{"compound": "Ni3TiS4", "space_group": "P-43m", "method": "r2SCAN", "magnetization M [μB/atom]": 0.00}
{"compound": "Mg4TeSe3", "space_group": "Pmn21, #31", "method": "HSEsol", "magnetization M [μB/atom]": 0.00}